DFT results

AuBaZn2 (space group No. 166) by DFT (r2SCAN) → lowest optical phonon frequency at Γ (imaginary shown as negative) 27.21 1/cm
CaCuO7P2 (space group No. 2) by DFT (r2SCAN) → computed smallest valence-to-conduction band separation at the same k-point 1.87 eV
InRh3S2Sn (space group No. 166) by DFT (r2SCAN) → elastic tensor component C11 202 GPa, elastic tensor component C12 80.0 GPa, elastic tensor component C13 74.2 GPa, elastic tensor component C33 200 GPa, elastic tensor component C44 57.8 GPa, elastic tensor component C14 -8.2 GPa
silica (110) [I-42d]/InGaN2 (010) [wurtzite (10-10)] heterojunction by r²SCAN+rVV10 with HSE06 band edges → valence band offset ΔEv (positive if lower in InGaN2) -2.97 eV, conduction band offset ΔEc (positive if lower in InGaN2) 3.27 eV
AlV5 (space group No. 65), lattice fixed to that of Nb5Al by DFT (r2SCAN) (remark: without LO-TO splitting) → top zone-centre optical mode 278 1/cm
anatase TiO2 (space group I41/amd), Ga on Ti's site, in the growth that favours it most by r²SCAN with HSE06 band edges → formation energy at the VBM for charge state +3 -0.49 eV, formation energy at the VBM for charge state +2 0.18 eV, formation energy at the VBM for charge state -1 2.83 eV
Mg3FeSi2O8 (space group Pmc21) by hybrid DFT (HSE06) → computed smallest valence-to-conduction band separation at the same k-point 3.73 eV
BaGa4Ni (space group No. 51) by DFT (r2SCAN) → ħω_p 4.11 eV, Fermi-surface rms average of vF 6.46 ×10⁵ m/s, product of resistivity and mean free path 19.8 ×10⁻¹⁶ Ω m², ωp,min 3.69 eV, largest intraband plasma frequency 4.46 eV, figure of merit ρλ along the optimal transport axis 18.2 ×10⁻¹⁶ Ω m²
As2BaF8 (space group No. 12), holes in the valence band by r²SCAN+SOC → (PF/τ)_max (300 K) 11 ×10¹⁰ W/(m K² s), (PF/τ)_max (600 K) 16 ×10¹⁰ W/(m K² s), (PF/τ)_max (900 K) 18 ×10¹⁰ W/(m K² s)
HfSnCl6 (space group P-31c) by r²SCAN+rVV10 → Hf–Cl nearest-neighbor distance 2.46 Å, Sn–Cl nearest-neighbor distance 2.81 Å
beryllium sulfide (110) grown on CaMg2Bi2 (10-11) by r²SCAN+rVV10 → work of interfacial separation 0.29 J/m^2, shortest distance across the interface 2.57 Å, dipole-induced potential shift at the interface 0.07 eV
LuO4W (space group No. 13) by r²SCAN+U → orientation-averaged linear CTE (100 K) 3.4 ×10⁻⁶ K⁻¹, orientation-averaged linear CTE (200 K) 5.8 ×10⁻⁶ K⁻¹, orientation-averaged linear CTE (300 K) 7.0 ×10⁻⁶ K⁻¹, orientation-averaged linear CTE (400 K) 7.6 ×10⁻⁶ K⁻¹, orientation-averaged linear CTE (500 K) 8.0 ×10⁻⁶ K⁻¹, orientation-averaged linear CTE (700 K) 8.3 ×10⁻⁶ K⁻¹
B2GaRu5Sc2 (space group No. 127) by DFT (r2SCAN) → ħω_p 3.64 eV, Fermi-surface rms average of vF 2.90 ×10⁵ m/s, product of resistivity and mean free path 12.8 ×10⁻¹⁶ Ω m², ωp,min 2.31 eV, largest intraband plasma frequency 5.39 eV, figure of merit ρλ along the optimal transport axis 6.77 ×10⁻¹⁶ Ω m²
NiNpRbS3 (space group No. 11) by r²SCAN+rVV10 → ΔEf -1.45 eV per atom
BiEuFr (space group No. 129) by r²SCAN+rVV10 → ⟨V_Bader⟩(Fr) 51.4 Å^3, ⟨V_Bader⟩(Eu) 26.6 Å^3, ⟨V_Bader⟩(Bi) 65.5 Å^3
Na2O3Ti (space group No. 15) by r²SCAN+SOC → Eg (r2SCAN+SOC) 4.15 eV